Crystal, Space group, Case, Method, Result
Cd2HgSeTe2, Cm, +2.25% shear strain between [001] and [010], hybrid DFT (HSE06), lowest zone-centre optic mode frequency (negative when imaginary) 30.02 cm-1
RbNa2SbO4, I-42m, -, DFT (PBEsol), "lowest zone-centre optic mode frequency (negative when imaginary) 93.36 cm-1; orientationally averaged electronic relative permittivity ε_r,∞ 2.913; long-wavelength index of refraction (isotropic average) 1.707; birefringence n_∥ − n_⊥ relative to the optic axis 0.018"
K2ZnTe2, Ibam, -, hybrid DFT (HSE06), lowest zone-centre optic mode frequency (negative when imaginary) 48.04 cm-1
Ca2CuS3, Immm, -, DFT (r2SCAN), lowest zone-centre optic mode frequency (negative when imaginary) 84.97 cm-1
Nb10Mo, C2/m, -, DFT (PBEsol), lowest zone-centre optic mode frequency (negative when imaginary) 115.6 cm-1
Ga4InSb5, Imm2, -, DFT (PBEsol), lowest zone-centre optic mode frequency (negative when imaginary) 37.92 cm-1
Ga2SSe2, Imm2, -, PET-MAD-S 1.6+D3(BJ) (machine-learned potential), lowest zone-centre optic mode frequency (negative when imaginary) 82.78 cm-1
MgCdZn2O4, P-42m, -, DFT (r2SCAN), lowest zone-centre optic mode frequency (negative when imaginary) 105.2 cm-1